formula	symmetry	system	theory	VBM depth below vacuum [eV]
(010) Be2S3Zn surface	Fdd2, orthorhombic	top layer ZnBeS2, then S, from the bulk band edges	HSE06	6.8
Rb2Hf3Te7	P63/m	(0001) surface	r²SCAN+rVV10	1.8
CsLiPbSe2	-	(001) film, about 10 Å thick (on the ordered crystal's own axes), with Tl for the outermost Cs	LDA	4.9
(001) Ba2GeO4 surface	I4/mmm, tetragonal	19.4 Å film	LDA	3.3